Q: What does r2SCAN meta-GGA give for CeSi3N5 (P2_12_12_1, #19)?
A: The volume of the unit cell (36 atoms) is 422.6 Å³ and the volume per atom is 11.74 Å³.

Task: estimate the PET-MAD-S 1.6+D3(BJ) (machine-learned potential) result for Ba4Zn2As3P (Cm).
Answer: conventional cell volume 586.1 Å³ and number of formula units Z 2

Q: What does r2SCAN meta-GGA give for NaAg2Zn3 (P6/mmm, #191)?
A: The unit cell volume is 107.6 Å³, the number of atoms in the cell is 6 and the volume per atom is 17.93 Å³.

Q: What does GFN1-xTB (tight binding) give for Ga5P2As2Sb (Imm2, #44)?
A: The conventional cell volume is 486.1 Å³, the number of formula units Z is 2 and the volume per atom is 24.31 Å³.

Task: estimate the r2SCAN meta-GGA result for Ta2V3Al (R-3m, #166).
Answer: conventional cell volume (hexagonal axes) 270.9 Å³, number of formula units Z 3 and volume per atom 15.05 Å³

Q: What does PET-OMat-S (machine-learned potential) give for TaNb2C3 (C2/c, #15)?
A: The cell volume V (24 atoms) is 272.8 Å³.

Q: What does r2SCAN meta-GGA give for alpha-Ti?
A: The unit cell volume (2 atoms) is 34.59 Å³.

Task: estimate the r2SCAN+D4 result for Bi10Se3 (R-3m, #166).
Answer: unit cell volume (hexagonal axes) 1294 Å³ and number of atoms in the cell 39

Q: What does DFT (PBEsol) give for NbRu5 (P-62m, #189)?
A: The cell volume is 83.90 Å³ and the number of atoms in the cell is 6.

Q: What does r2SCAN meta-GGA give for GeSn6C (P3m1, #156)?
A: The unit cell volume (Z = 1) is 229.1 Å³.

Task: estimate the DFT (PBEsol) result for ZrCu4Cd (F-43m, #216).
Answer: unit cell volume (24 atoms) 336.6 Å³ and volume per atom 14.03 Å³

Task: estimate the PET-MAD-S 1.6+D3(BJ) (machine-learned potential) result for BaScGeH (P-6m2, #187).
Answer: conventional cell volume (4 atoms) 89.85 Å³

Task: estimate the DFT (PBE) result for CsAgSe (Cmcm, #63).
Answer: conventional cell volume (12 atoms) 468.4 Å³ and volume per atom 39.03 Å³

Task: estimate the r2SCAN+U result for TaV2O6 (P4_2/mnm, #136).
Answer: unit cell volume 191.2 Å³, number of atoms in the cell 18 and volume per atom 10.62 Å³

Q: What does r2SCAN+rVV10 give for Dy4Se3 (R-3m)?
A: The volume of the unit cell (hexagonal axes, 21 atoms) is 529.0 Å³.

Task: estimate the r2SCAN meta-GGA result for Ga2SbNAs2 (P3m1, #156).
Answer: cell volume 240.7 Å³ and number of formula units Z 2